First-principles data

Formula	Space group	Functional	Electron-phonon resistivity at 300 K [μΩ-cm]
B2 RuTi	#221	DFT (r2SCAN)	5.2